Calculated properties

When TaRu3 [Pm-3m] is calculated with PET-OMAD-S (machine-learned potential), the volume of the unit cell (4 atoms) is 57.13 Å³.

We ran HSE06+D3(BJ) on Zr2HfS4Se2 [P-3m1] and found that its volume of the unit cell (Z = 1) is 198.9 Å³.

We ran r2SCAN on Sn3Zn3La2Sr [P-6m2] and found that its volume of the unit cell (9 atoms) is 243.8 Å³.

We ran LDA on Mg2GeO4 (magnesium orthogermanate) [Pbam] and found that its volume of the unit cell (14 atoms) is 131.3 Å³.

We ran r2SCAN on ordered Mg0.25Cd0.75Se [Amm2] and found that its volume of the unit cell is 452.0 Å³, its number of atoms in the cell is 16 and its volume per atom is 28.25 Å³.

When Al2AsSb [P-4m2] is calculated with PET-MAD-S 1.6 (machine-learned potential), the volume of the unit cell is 208.8 Å³, the number of atoms in the cell is 8 and the volume per atom is 26.10 Å³.

We ran PBE+D3(BJ) on wurtzite magnesium telluride and found that its volume of the unit cell is 134.1 Å³ and its number of formula units Z is 2.

When VNbC2 [R-3m] is calculated with r2SCAN, the volume of the unit cell (hexagonal axes) is 121.7 Å³ and the number of atoms in the cell is 12.

When V6O11 [P-1] is calculated with r²SCAN+rVV10, the volume of the unit cell is 335.9 Å³, the number of atoms in the cell is 34 and the volume per atom is 9.880 Å³.

We ran r2SCAN on Ta8KC8 [I4/mmm] and found that its volume of the unit cell (34 atoms) is 429.4 Å³.

When CdHg4Se2Te3 [I-4m2] is calculated with r2SCAN, the volume of the unit cell is 662.1 Å³ and the number of formula units Z is 2.

When Sn3Si [Pmma] is calculated with r²SCAN+SOC, the volume of the unit cell is 248.6 Å³, the number of formula units Z is 2 and the volume per atom is 31.07 Å³.

When Sn4CGe3 [P3m1] is calculated with GFN1-xTB (tight binding), the volume of the unit cell is 192.3 Å³ and the number of atoms in the cell is 8.

When AgAcBaO3 [Pmmn] is calculated with r2SCAN, the volume of the unit cell is 232.6 Å³, the number of atoms in the cell is 12 and the volume per atom is 19.38 Å³.

When MnSiB [Fdd2] is calculated with r2SCAN, the volume of the unit cell is 217.4 Å³ and the number of formula units Z is 8.

We ran LDA on Sn7Ge [P-43m] and found that its volume of the unit cell is 252.1 Å³ and its number of formula units Z is 1.

When HfAu [P4/nmm] is calculated with r²SCAN0, the volume of the unit cell (Z = 2) is 76.88 Å³.

When cubic BaBiO3 [Fm-3m] is calculated with r²SCAN+rVV10, the volume of the unit cell (40 atoms) is 660.8 Å³.

When Ti2Ag [I4/mmm] is calculated with MS-B86bl, the volume of the unit cell (6 atoms) is 103.0 Å³.

When AlB5N6 [P-6m2] is calculated with LDA, the volume of the unit cell (12 atoms) is 115.4 Å³ and the volume per atom is 9.617 Å³.

We ran PET-OMat-S (machine-learned potential) on Al2GaInN4 [P-42m] and found that its volume of the unit cell is 97.14 Å³ and its number of formula units Z is 1.

We ran r2SCAN on Sn2In4Ag2Au3Cu [C2] and found that its volume of the unit cell is 537.5 Å³ and its number of atoms in the cell is 24.

When NiPS3 [C2/m] is calculated with revTPSS (remark: it relaxed far from the starting structure), the volume of the unit cell (20 atoms) is 460.6 Å³.

When PtSrGe [P63/mmc] is calculated with PBE, the volume of the unit cell is 147.7 Å³, the number of formula units Z is 2 and the volume per atom is 24.61 Å³.

We ran r2SCAN on La6CO5 [C2/m] and found that its volume of the unit cell (Z = 2) is 425.0 Å³.

When GaZnTi2 [P4/mmm] is calculated with HSEsol, the volume of the unit cell (Z = 1) is 59.90 Å³.

When InGaAlAs3 [P3m1] is calculated with MACE-MPA-0+D3(BJ) (machine-learned potential), the volume of the unit cell is 147.5 Å³ and the number of formula units Z is 1.

When KCs2I3 [P-3m1] is calculated with r²SCAN+rVV10, the volume of the unit cell (6 atoms) is 309.9 Å³.

When La3CaSe4 [Cmmm] is calculated with SevenNet-0 (machine-learned potential), the volume of the unit cell is 446.8 Å³ and the number of atoms in the cell is 16.

When Fe2Nb5Ta [I4/mmm] is calculated with HSE06, the volume of the unit cell is 267.0 Å³ and the number of formula units Z is 2.

When Ti2O3 [C2/c] is calculated with r²SCAN+U+rVV10, the volume of the unit cell is 212.4 Å³, the number of formula units Z is 4 and the volume per atom is 10.62 Å³.

We ran PBE on pentlandite Co8FeS8 and found that its volume of the unit cell is 929.1 Å³, its number of atoms in the cell is 68 and its volume per atom is 13.66 Å³.